Calculated properties

Compound  Symmetry  System  Functional  Remark  Result
amorphous SiO2/largely crystalline HfO2 with an oxide layer of 75% Li and 25% Ba  -  -  r2SCAN  a learned potential made the glass  ΔV_th -1.077 V; added thickness 1.465 Å; E_form per cation w.r.t. crystalline oxide -0.984 eV
C4H2N4S4  C2/c  -  r2SCAN+rVV10  -  number of 2p electrons per carbon atom in filled states 2.5; centroid of the occupied C 2p PDOS (E_VBM = 0) -4.86 eV; number of 1s electrons per hydrogen atom in filled states 0.7; centroid of the occupied H 1s PDOS (E_VBM = 0) -6.67 eV; number of 2p electrons per nitrogen atom in filled states 3.3; centroid of the occupied N 2p PDOS (E_VBM = 0) -3.43 eV
Ca4GeBr5  C2/m  -  r2SCAN+rVV10  -  average volume of calcium atoms by Bader partitioning 14.3 Å^3; average volume of germanium atoms by Bader partitioning 42.5 Å^3; average volume of bromine atoms by Bader partitioning 41.2 Å^3
Ni2VGe  P2_1/m  -  r2SCAN  -  magnetic moment per atom 0.00 Bohr magnetons per atom
AgBiRuO4  P2_1  -  r2SCAN+rVV10  -  calculated density 8.70 g/cm3; energy above the lowest-energy combination of other phases 57 meV/atom; energy of cohesion 4.43 eV atom⁻¹; Fermi-level density of states 0.15 per eV per atom
SrTeSe2  P1  -  r2SCAN+rVV10  -  energy separation between the two highest valence bands 0.38 eV
CdMn5Cl12  C2/m  -  r2SCAN+U+rVV10  -  distance to the convex hull 2 meV/atom; calculated density 3.24 g/cm3
Cs2Be2S3  C2/c  -  HSE06  -  calculated direct band gap 4.49 eV; calculated band gap including spin-orbit coupling 4.39 eV
TiMn6Ge6  P6/mmm  elements: metals  r2SCAN  -  formation energy of the most stable exchange antisite pair 0.93 eV
Ge(110) with a PdSn3 overlayer  -  -  r2SCAN  -  interface energy 0.47 J m⁻²
InAlF4  I4/mcm  -  r2SCAN  -  number of 5s electrons per indium atom in filled states 1.8; centroid of the occupied In 5s PDOS (E_VBM = 0) -1.30 eV; number of 5p electrons per indium atom in filled states 0.5; centroid of the occupied In 5p PDOS (E_VBM = 0) -3.88 eV; number of 3p electrons per aluminum atom in filled states 0.5; centroid of the occupied Al 3p PDOS (E_VBM = 0) -5.92 eV
GaN(000-1) with a TiCo2Ga overlayer  -  -  r2SCAN  -  interface energy 0.73 J m⁻²
LiP4N7  Pmn21  -  r2SCAN  -  E_form -0.60 eV atom⁻¹
TaVC  P3m1  -  r2SCAN  -  σ_abs/V for a small spherical nanoparticle in water at λ = 400–700 nm 11 μm²/μm³; σ_abs/V for a small spherical nanoparticle in water at λ = 700–1350 nm 4.4 μm²/μm³
LiSr3TcO6  R-3c  -  r2SCAN shifted to the HSE06 gap  -  energy at which direct absorption first reaches 10 per micrometre 1.78 eV; limiting efficiency of a 0.5-micrometre-thick solar cell based on the direct absorption spectrum 21.4 %
BaAl4S7  Pmn2_1  Va_S, on the 2a site, fractional coordinates 0, 0.86, 0.52  r2SCAN with HSE06 band edges  further charges may be stable  emission FWHM at room temperature for electron capture in charge state +2 0.63 eV